Computed values

1. corundum (aluminum oxide): r²SCAN, quasi-harmonic to first order mean linear thermal expansion at 300 K by r2SCAN 5.6 10⁻⁶/K, mean linear thermal expansion from 300 to 1000 K by r2SCAN 7.7 10⁻⁶/K, mean Grüneisen parameter at 300 K by r2SCAN 1.36, thermal pressure coefficient at 300 K by r2SCAN 4.18 MPa/K; vs experiment: linear thermal expansion coefficient 8.5 10⁻⁶/K (alpha, polycrystal), Grüneisen parameter 1.274 (α-Al2O3 (trigonal), single crystal, 300 K, from Hill average bulk modulus, resonance)